formula	space group	theory	remark	magnetic moment [μB/formula unit]
Tl4Cu2Fe4O9	C2	r2SCAN meta-GGA	-	0.00
SrBi2O4	#166	r2SCAN meta-GGA	-	0.00
CrIr3	#221	r2SCAN meta-GGA	-	1.33
MnPd5Ni6	#123	WC	another spin order may be lower	8.85
Fe7Al	Fm-3m	PBEsol+SOC	-	16.69
erbium oxide fluoride	#67	r2SCAN meta-GGA	-	0.00
DyB2C	#135	r2SCAN meta-GGA	4f moments left out	0.00
Ti4ZnN2	R-3m	r2SCAN meta-GGA	the magnetic order is undecided	0.55
K6Fe3Br14	P1	r2SCAN+U+rVV10	-	6.00
BiIrO4	#14	r2SCAN meta-GGA	-	0.00
Ir2S7	#11	r2SCAN+rVV10	-	0.00
Mg9Te2Se5S2	#31	r2SCAN meta-GGA	-	0.00
double perovskite Ba2MnWO6	Fm-3m	GGA-PBE	-	0.00
NaTh2B3N6	#15	GGA-PBEsol	-	0.00
In2CTe	#122	r2SCAN meta-GGA	-	0.00
Ni5AgF12	#65	r2SCAN meta-GGA	another spin order may be lower	2.12
Ge(OH)Cl	C2/m	r2SCAN+rVV10	-	0.00
Cs2AgMnCl6	#225	r2SCAN+rVV10	-	4.0
NbV3O8	Cmmm	GGA-PBE	-	4.00
HgCd4O5	#5	r2SCAN meta-GGA	-	0.00
MnCoZn	I4mm	r2SCAN meta-GGA	-	4.76
BiZn2VO6	P-1	HSEsol	-	0.00
Zr2VC	#194	r2SCAN meta-GGA	another spin order may be lower	1.47
indium monobromide	#63	r2SCAN+rVV10	-	0.00